Simulation summary

| Crystal | Symmetry | Theory | Result |
|---|---|---|---|
| CaAuPdGe$_2$ | I-4m2, tetragonal | HISS+SOC | cell volume V (Z = 2) 194.5 Å³; volume per atom 19.45 Å³ |
| Sr5CaZn4 | P4/mmm | PET-MAD-S 1.6 (machine-learned potential) | cell volume 330.2 Å³; number of formula units Z 1 |
| AlIn$_3$P$_4$ | P-43m, cubic | PBEsol | conventional cell volume 192.1 Å³; number of formula units Z 1 |
| NiCuPb$_2$ | P-3m1, trigonal | LDA | unit cell volume (Z = 1) 73.15 Å³ |
| Na$_3$VSe$_4$ | I-42d, tetragonal | r2SCAN+rVV10 | unit cell volume 789.8 Å³; number of atoms in the cell 32; volume per atom 24.68 Å³ |
| PbBi2Sc2SnO12 | Cmm2 | r2SCAN+rVV10 | cell volume 462.2 Å³; number of atoms in the cell 36; volume per atom 12.84 Å³ |
| TmAgTe2 | P3m1 | r2SCAN+rVV10 | unit-cell volume 122.3 Å³; number of formula units Z 1 |
| Sb$_2$SeTe$_2$ | R3m, rhombohedral | LDA | unit cell volume (hexagonal axes, Z = 3) 438.3 Å³ |
| Y$_2$ZrN | Immm, orthorhombic | r2SCAN+rVV10 | cell volume (Z = 2) 177.0 Å³ |
| Si$_3$GeO$_8$ | Cmmm, orthorhombic | PBE | cell volume V 202.8 Å³; number of formula units Z 2 |
| ZrGaAl$_2$ | I4/mmm, tetragonal | PBEsol | volume of the conventional unit cell 137.9 Å³; number of formula units Z 2; volume per atom 17.24 Å³ |
| lithium gallium selenide | I-42d, tetragonal | r2SCAN+D3(BJ)-ATM | unit cell volume (16 atoms) 367.1 Å³; volume per atom 22.94 Å³ |
| lithium metasilicate | Cmc2$_1$, orthorhombic | PW91 | unit cell volume (Z = 4) 243.8 Å³ |
| Cd$_5$ZnS$_3$Se$_3$ | P3m1, trigonal | PBEsol | unit cell volume (Z = 1) 306.3 Å³ |
| LiHfRhGe | F-43m | PBEsol | volume of the unit cell (Z = 4) 232.8 Å³ |
| HfTi$_3$O$_8$ | C2/m, monoclinic | GFN1-xTB (tight binding) | cell volume 232.7 Å³; number of formula units Z 2; volume per atom 9.697 Å³ |
| Zr$_2$NbCN$_2$ | P-3m1, trigonal | SevenNet-0 (machine-learned potential) | unit cell volume (Z = 1) 72.96 Å³ |
| CaSnO3 | Pnma | PBEsol | unit-cell volume 247.1 Å³; number of atoms in the cell 20; volume per atom 12.35 Å³ |
| YSi$_3$ | Cmcm, orthorhombic | r²SCAN | cell volume V (Z = 4) 304.6 Å³; volume per atom 19.04 Å³ |
| K$_2$NaTa$_3$O$_9$ | P-3m1, trigonal | r²SCAN | unit cell volume (15 atoms) 188.4 Å³ |
| MgCuP | P4/nmm, tetragonal | PBEsol | cell volume V (6 atoms) 88.73 Å³; volume per atom 14.79 Å³ |
| C12H16Cl3N8Ru | C2/c | r2SCAN+rVV10 | cell volume V 1701 Å³; number of atoms in the cell 160; volume per atom 10.63 Å³ |
| Sr2TiGeO6 | Fm-3m | r²SCAN | cell volume (Z = 4) 457.6 Å³ |
| KLuSiS$_4$ | P2$_1$, monoclinic | r²SCAN | volume of the unit cell (Z = 2) 339.4 Å³ |